Calculated properties

According to r²SCAN+rVV10 shifted to the HSE06 gap, La2NICl2 (C2/m) has a refractive index for 589 nm light polarised at an angle of 11° to the a-axis of 2.15, an index of refraction at 589 nm for light polarized 38° from the c-axis of 2.23 and a refractive index n_b at 589 nm of 2.23. According to r²SCAN+U shifted to the HSE06 gap, rubidium manganate (Pnma) has an a-axis refractive index at 589 nm of 2.00, a refractive index n_b at 589 nm of 2.06 and an index of refraction for c-polarized light (589 nm) of 1.96. According to r²SCAN shifted to the HSE06 gap, Na9O2Br3 (P-3m1) has a n_⊥c (λ = 589 nm) of 1.28 and an index of refraction for c-polarized light (589 nm) of 2.12. At the r²SCAN+rVV10 shifted to the HSE06 gap level, C4H9N4Sb (P-1) shows an index of refraction at 589 nm for light polarized 36° from the c-axis of 1.74, a refractive index for 589 nm light polarised at an angle of 37° to the b-axis of 1.76 and a refractive index for 589 nm light polarised at an angle of 30° to the a-axis of 2.04. At the r²SCAN+rVV10 shifted to the HSE06 gap level, MgIn2Se4 (R-3m) shows a n_⊥c (λ = 589 nm) of 2.64 and an index of refraction for c-polarized light (589 nm) of 3.04. At the r²SCAN shifted to the HSE06 gap level, tribarium tungstate (P-1) shows a refractive index for 589 nm light polarised at an angle of 28° to the b-axis of 2.05, a refractive index for 589 nm light polarised at an angle of 14° to the a-axis of 2.07 and an index of refraction at 589 nm for light polarized 31° from the c-axis of 2.07. At the r²SCAN+rVV10 shifted to the HSE06 gap level, C36H28N2NiO2 (P-1) shows a refractive index for 589 nm light polarised at an angle of 60° to the b-axis of 1.63, a refractive index for 589 nm light polarised at an angle of 27° to the a-axis of 2.14 and a refractive index for 589 nm light polarised at an angle of 34° to the b-axis of 2.30. At the r²SCAN shifted to the HSE06 gap level, AgCr2PaO8 (I-4m2) shows a n_⊥c (λ = 589 nm) of 2.64 and an index of refraction for c-polarized light (589 nm) of 2.58.